Q: What does hybrid DFT (HSE06) give for MgSc<sub>2</sub>In (Pmmm)?
A: The cell volume V is 90.80 Å³ and the number of formula units Z is 1.

Task: estimate the DFT-PBE result for MnFe<sub>2</sub>CoNi<sub>8</sub> (P4/mmm).
Answer: cell volume V (Z = 1) 134.2 Å³ and volume per atom 11.18 Å³